Pt10PbSi (Pmmm); PET-MAD-S 1.6 (machine-learned potential); cell volume 189.1 Å³; number of formula units Z 1
rock-salt GeTe; PBE0; unit cell volume 211.5 Å³; number of atoms in the cell 8
LaPt2GeSi (Pmm2, no. 25); DFT (PBEsol); cell volume V (Z = 2) 184.5 Å³
HCrSe2 (Cmcm, no. 63); PET-OMat-S (machine-learned potential); unit cell volume (16 atoms) 303.4 Å³; volume per atom 18.96 Å³
alpha-BeO; PET-OMat-S+D3(BJ) (machine-learned potential); unit cell volume (4 atoms) 27.58 Å³
YPt3Cu6Au3 (Imm2, no. 44); DFT (LDA); cell volume V 368.9 Å³; number of formula units Z 2
B2SeS (P2/m, no. 10); hybrid DFT (HSE06); conventional cell volume 143.0 Å³; number of formula units Z 2
CdZnSSe (R3m); PET-OMAD-S (machine-learned potential); unit cell volume (hexagonal axes) 1128 Å³; number of formula units Z 12